{"compound": "Hf2TaAlC4", "space_group": "Pmmm", "method": "optPBE-vdW", "volume of the conventional unit cell [Å³]": 94.13, "number of formula units Z": 1}